Simulation summary

According to DFT-HSE06, p-type carriers in cubic praseodymium aluminate [Pm$\bar{3}$m] has a largest ratio of power factor to scattering time at 300 K of 15 ×10¹⁰ W/(m K² s), a largest ratio of power factor to scattering time at 600 K of 46 ×10¹⁰ W/(m K² s) and a largest ratio of power factor to scattering time at 900 K of 79 ×10¹⁰ W/(m K² s).
According to r2SCAN + spin-orbit coupling, p-type carriers in arsenopyrite-type RuSbTe [P2$_{1}$/c] (remark: The undoped crystal's own electrons and holes change the coefficient by 10 μV/K or more up to 10¹⁸ per cm³ at 600 K and up to 10¹⁹ at 900 K, and the second set's often at heavier doping and lower temperature too. Those values hang on the gap, and on giving electrons and holes the same relaxation time. r2SCAN usually makes a gap too narrow. HSE06 gives these bands a gap of 1.05 eV) has a largest ratio of power factor to scattering time at 300 K of 8.2 ×10¹⁰ W/(m K² s), a largest ratio of power factor to scattering time at 600 K of 26 ×10¹⁰ W/(m K² s) and a largest ratio of power factor to scattering time at 900 K of 40 ×10¹⁰ W/(m K² s).
At the HSE06 + spin-orbit coupling level, p-type carriers in jadeite (AlNaSi$_{2}$O$_{6}$) shows a largest ratio of power factor to scattering time at 300 K of 12 ×10¹⁰ W/(m K² s), a largest ratio of power factor to scattering time at 600 K of 21 ×10¹⁰ W/(m K² s) and a largest ratio of power factor to scattering time at 900 K of 22 ×10¹⁰ W/(m K² s).
According to HSE06 + spin-orbit coupling, CB electrons in double perovskite MoMgBa$_{2}$O$_{6}$ has a largest ratio of power factor to scattering time at 300 K of 16 ×10¹⁰ W/(m K² s), a largest ratio of power factor to scattering time at 600 K of 40 ×10¹⁰ W/(m K² s) and a largest ratio of power factor to scattering time at 900 K of 55 ×10¹⁰ W/(m K² s).
At the r2SCAN + spin-orbit coupling level, holes in AgCuIn2Te2Se2 [#5] (remark: The undoped crystal's own electrons and holes change the coefficient by 10 μV/K or more up to 10¹⁸ per cm³ at 300 K, up to 10¹⁹ at 600 K and up to 10²⁰ at 900 K, and the second set's often at heavier doping and lower temperature too. Those values, of which some even have their sign reversed, hang on the gap, and on giving electrons and holes the same relaxation time. r2SCAN usually makes a gap too narrow. HSE06 gives these bands a gap of 0.65 eV) shows a largest ratio of power factor to scattering time at 300 K of 6.0 ×10¹⁰ W/(m K² s), a largest ratio of power factor to scattering time at 600 K of 23 ×10¹⁰ W/(m K² s) and a largest ratio of power factor to scattering time at 900 K of 41 ×10¹⁰ W/(m K² s).
According to r2SCAN + spin-orbit coupling, CB electrons in tetragonal GaHg$_{2}$CuSe$_{4}$ [I$\bar{4}$2m] (remark: The undoped crystal's own electrons and holes change the coefficient by 10 μV/K or more up to 10¹⁸ per cm³ at 300 K, up to 10¹⁹ at 600 K and up to 10¹⁹ at 900 K, and the second set's often at heavier doping and lower temperature too. Those values hang on the gap, and on giving electrons and holes the same relaxation time. r2SCAN can close a real gap) has a largest ratio of power factor to scattering time at 300 K of 0.63 ×10¹⁰ W/(m K² s), a largest ratio of power factor to scattering time at 600 K of 2.1 ×10¹⁰ W/(m K² s) and a largest ratio of power factor to scattering time at 900 K of 4.4 ×10¹⁰ W/(m K² s).
At the r2SCAN + spin-orbit coupling level, holes in InTaO3 [C2/m] shows a largest ratio of power factor to scattering time at 300 K of 16 ×10¹⁰ W/(m K² s), a largest ratio of power factor to scattering time at 600 K of 24 ×10¹⁰ W/(m K² s) and a largest ratio of power factor to scattering time at 900 K of 27 ×10¹⁰ W/(m K² s).
At the HSE06 + spin-orbit coupling level, electrons in Ba(BF4)(PF6) [P-62m] shows a largest ratio of power factor to scattering time at 300 K of 3.2 ×10¹⁰ W/(m K² s), a largest ratio of power factor to scattering time at 600 K of 9.1 ×10¹⁰ W/(m K² s) and a largest ratio of power factor to scattering time at 900 K of 15 ×10¹⁰ W/(m K² s).
At the HSE06 + spin-orbit coupling level, p-type carriers in trigonal Ta$_{2}$Ca$_{4}$O$_{9}$ [P$\bar{3}$c1] (remark: The holes are so heavy that they may hop rather than move in bands, which the calculation assumes) shows a largest ratio of power factor to scattering time at 300 K of 5.5 ×10¹⁰ W/(m K² s).
According to HSE06 + spin-orbit coupling, holes in La3SiN4F [Pnma] has a largest ratio of power factor to scattering time at 300 K of 13 ×10¹⁰ W/(m K² s), a largest ratio of power factor to scattering time at 600 K of 23 ×10¹⁰ W/(m K² s) and a largest ratio of power factor to scattering time at 900 K of 27 ×10¹⁰ W/(m K² s).
At the HSE06 + spin-orbit coupling level, CB electrons in cubic CsMgAsO$_{4}$·6H$_{2}$O [F$\bar{4}$3m] shows a largest ratio of power factor to scattering time at 300 K of 2.9 ×10¹⁰ W/(m K² s), a largest ratio of power factor to scattering time at 600 K of 8.2 ×10¹⁰ W/(m K² s) and a largest ratio of power factor to scattering time at 900 K of 15 ×10¹⁰ W/(m K² s).
According to HSE06 + spin-orbit coupling, p-type carriers in monoclinic lanthanum vanadate [P2$_{1}$/c] has a largest ratio of power factor to scattering time at 300 K of 7.2 ×10¹⁰ W/(m K² s), a largest ratio of power factor to scattering time at 600 K of 9.7 ×10¹⁰ W/(m K² s) and a largest ratio of power factor to scattering time at 900 K of 10 ×10¹⁰ W/(m K² s).
According to r2SCAN + spin-orbit coupling, p-type carriers in orthorhombic AlGaO$_{3}$ [Pna2$_{1}$] (remark: The holes are so heavy that they may hop rather than move in bands, which the calculation assumes) has a largest ratio of power factor to scattering time at 300 K of 10 ×10¹⁰ W/(m K² s).
According to HSE06 + spin-orbit coupling, p-type carriers in rhombohedral scandium chloride [R$\bar{3}$] has a largest ratio of power factor to scattering time at 300 K of 8.4 ×10¹⁰ W/(m K² s), a largest ratio of power factor to scattering time at 600 K of 18 ×10¹⁰ W/(m K² s) and a largest ratio of power factor to scattering time at 900 K of 26 ×10¹⁰ W/(m K² s).
At the HSE06 + spin-orbit coupling level, CB electrons in elpasolite YNaCs$_{2}$Br$_{6}$ [Fm$\bar{3}$m] shows a largest ratio of power factor to scattering time at 300 K of 18 ×10¹⁰ W/(m K² s), a largest ratio of power factor to scattering time at 600 K of 31 ×10¹⁰ W/(m K² s) and a largest ratio of power factor to scattering time at 900 K of 36 ×10¹⁰ W/(m K² s).
At the HSE06 + spin-orbit coupling level, CB electrons in orthorhombic SnBa$_{3}$O$_{4}$ [Pmn2$_{1}$] shows a largest ratio of power factor to scattering time at 300 K of 11 ×10¹⁰ W/(m K² s), a largest ratio of power factor to scattering time at 600 K of 29 ×10¹⁰ W/(m K² s) and a largest ratio of power factor to scattering time at 900 K of 45 ×10¹⁰ W/(m K² s).
According to HSE06 + spin-orbit coupling, p-type carriers in tetragonal RbSb$_{4}$F$_{13}$ [I4/m] (remark: The holes are so heavy that they may hop rather than move in bands, which the calculation assumes) has a largest ratio of power factor to scattering time at 300 K of 7.3 ×10¹⁰ W/(m K² s), a largest ratio of power factor to scattering time at 600 K of 11 ×10¹⁰ W/(m K² s) and a largest ratio of power factor to scattering time at 900 K of 12 ×10¹⁰ W/(m K² s).
At the r2SCAN + spin-orbit coupling level, p-type carriers in tetragonal tin(IV) fluoride [I4/mmm] shows a largest ratio of power factor to scattering time at 300 K of 26 ×10¹⁰ W/(m K² s), a largest ratio of power factor to scattering time at 600 K of 45 ×10¹⁰ W/(m K² s) and a largest ratio of power factor to scattering time at 900 K of 51 ×10¹⁰ W/(m K² s).
At the r2SCAN + spin-orbit coupling level, CB electrons in monoclinic BeZnSe$_{2}$ [Cm] shows a maximum power factor per unit relaxation time (PF/τ) for Seebeck magnitudes ≥ 100 μV/K at 300 K of 10 ×10¹⁰ W/(m K² s).
At the HSE06 + spin-orbit coupling level, holes in AgCd2InS4 [I-42m] shows a maximum power factor per unit relaxation time (PF/τ) for Seebeck magnitudes ≥ 100 μV/K at 300 K of 14 ×10¹⁰ W/(m K² s).
At the r2SCAN + spin-orbit coupling level, CB electrons in monoclinic SnGe$_{3}$S$_{4}$ [Pm] (remark: The undoped crystal's own electrons and holes change the coefficient by 10 μV/K or more up to 10¹⁸ per cm³ at 900 K, and the second set's often at heavier doping and lower temperature too. Those values hang on the gap, and on giving electrons and holes the same relaxation time. r2SCAN usually makes a gap too narrow. HSE06 gives these bands a gap of 1.45 eV) shows a largest ratio of power factor to scattering time at 300 K of 10 ×10¹⁰ W/(m K² s), a largest ratio of power factor to scattering time at 600 K of 34 ×10¹⁰ W/(m K² s) and a largest ratio of power factor to scattering time at 900 K of 65 ×10¹⁰ W/(m K² s).
According to r2SCAN + spin-orbit coupling, CB electrons in tetragonal Ag$_{2}$SrSi$_{2}$ [I4/mmm] (remark: The undoped crystal's own electrons and holes change the coefficient by 10 μV/K or more up to 10²¹ per cm³ at 300 K, up to 10²¹ at 600 K and up to 10²¹ at 900 K, and the second set's often at heavier doping and lower temperature too. Those values, of which some even have their sign reversed, hang on the overlap, and on giving electrons and holes the same relaxation time. r2SCAN can close a real gap) has a largest ratio of power factor to scattering time at 300 K of 0.0084 ×10¹⁰ W/(m K² s) and a largest ratio of power factor to scattering time at 600 K of 0.00042 ×10¹⁰ W/(m K² s).
At the r2SCAN + spin-orbit coupling level, p-type carriers in monoclinic CuLaS$_{2}$ [P2$_{1}$/c] shows a maximum power factor per unit relaxation time (PF/τ) for Seebeck magnitudes ≥ 100 μV/K at 300 K of 4.5 ×10¹⁰ W/(m K² s) and a maximum power factor per unit relaxation time (PF/τ) for Seebeck magnitudes ≥ 100 μV/K at 600 K of 15 ×10¹⁰ W/(m K² s).
According to HSE06 + spin-orbit coupling, CB electrons in rock-salt calcium oxide [Fm$\bar{3}$m] has a largest ratio of power factor to scattering time at 300 K of 11 ×10¹⁰ W/(m K² s), a largest ratio of power factor to scattering time at 600 K of 31 ×10¹⁰ W/(m K² s) and a largest ratio of power factor to scattering time at 900 K of 56 ×10¹⁰ W/(m K² s).
According to HSE06 + spin-orbit coupling, p-type carriers in hexagonal bismuth tellurochloride [P6$_{3}$mc] has a maximum power factor per unit relaxation time (PF/τ) for Seebeck magnitudes ≥ 100 μV/K at 300 K of 2.3 ×10¹⁰ W/(m K² s), a maximum power factor per unit relaxation time (PF/τ) for Seebeck magnitudes ≥ 100 μV/K at 600 K of 6.4 ×10¹⁰ W/(m K² s) and a maximum power factor per unit relaxation time (PF/τ) for Seebeck magnitudes ≥ 100 μV/K at 900 K of 18 ×10¹⁰ W/(m K² s).
At the r2SCAN + spin-orbit coupling level, p-type carriers in monoclinic SnGe$_{4}$O$_{9}$ [C2] shows a largest ratio of power factor to scattering time at 300 K of 16 ×10¹⁰ W/(m K² s), a largest ratio of power factor to scattering time at 600 K of 22 ×10¹⁰ W/(m K² s) and a largest ratio of power factor to scattering time at 900 K of 22 ×10¹⁰ W/(m K² s).
According to r2SCAN + spin-orbit coupling, conduction electrons in ordered Ba0.5Ca0.5O2 [#2] has a largest ratio of power factor to scattering time at 300 K of 5.5 ×10¹⁰ W/(m K² s), a largest ratio of power factor to scattering time at 600 K of 18 ×10¹⁰ W/(m K² s) and a largest ratio of power factor to scattering time at 900 K of 32 ×10¹⁰ W/(m K² s).
At the r2SCAN + spin-orbit coupling level, CB electrons in orthorhombic MgBa$_{2}$SbAs [Cmc2$_{1}$] shows a largest ratio of power factor to scattering time at 300 K of 5.0 ×10¹⁰ W/(m K² s) and a largest ratio of power factor to scattering time at 900 K of 27 ×10¹⁰ W/(m K² s).
At the r2SCAN + spin-orbit coupling level, holes in LiYSe2 [R-3m] shows a largest ratio of power factor to scattering time at 300 K of 6.8 ×10¹⁰ W/(m K² s), a largest ratio of power factor to scattering time at 600 K of 20 ×10¹⁰ W/(m K² s) and a largest ratio of power factor to scattering time at 900 K of 36 ×10¹⁰ W/(m K² s).
At the r2SCAN + spin-orbit coupling level, electrons in Ag2In2TeS3 [C2] (remark: The undoped crystal's own electrons and holes change the coefficient by 10 μV/K or more up to 10¹⁸ per cm³ at 900 K, and the second set's often at heavier doping and lower temperature too. Those values hang on the gap, and on giving electrons and holes the same relaxation time. r2SCAN usually makes a gap too narrow. HSE06 gives these bands a gap of 1.29 eV) shows a largest ratio of power factor to scattering time at 300 K of 1.3 ×10¹⁰ W/(m K² s), a largest ratio of power factor to scattering time at 600 K of 3.6 ×10¹⁰ W/(m K² s) and a largest ratio of power factor to scattering time at 900 K of 6.6 ×10¹⁰ W/(m K² s).
According to HSE06 + spin-orbit coupling, CB electrons in hexagonal CuY$_{3}$GeSe$_{7}$ [P6$_{3}$] has a largest ratio of power factor to scattering time at 300 K of 6.1 ×10¹⁰ W/(m K² s), a largest ratio of power factor to scattering time at 600 K of 16 ×10¹⁰ W/(m K² s) and a largest ratio of power factor to scattering time at 900 K of 23 ×10¹⁰ W/(m K² s).
At the r2SCAN + spin-orbit coupling level, p-type carriers in tetragonal Y$_{3}$Si$_{6}$N$_{11}$ [P4bm] shows a largest ratio of power factor to scattering time at 300 K of 6.7 ×10¹⁰ W/(m K² s), a largest ratio of power factor to scattering time at 600 K of 13 ×10¹⁰ W/(m K² s) and a largest ratio of power factor to scattering time at 900 K of 16 ×10¹⁰ W/(m K² s).